Computed values

| Compound | Space group | Case | experimental value | Theory | Result |
|---|---|---|---|---|---|
| cubic LiMn3N | Pm-3m | - | - | r²SCAN | cell volume per atom 13 Å³ per atom |
| half-Heusler TiCoSb | F-43m | +2.4% biaxial strain in the (001) plane, other dimensions held | - | PBEsol | E_strained − E_unstrained 20.10 meV/atom; avg. in-plane stress (+ = tension) 7.994 GPa |
| monoclinic LiMg(CN2)(N3) | P2/m | - | - | r²SCAN+rVV10 | cell volume per atom 11 Å³ per atom |
| tetragonal Li2BaSiSe4 | I-42m | - | band gap 2.47 eV (tetragonal) | r²SCAN+rVV10 | calculated Eg 2.3 eV |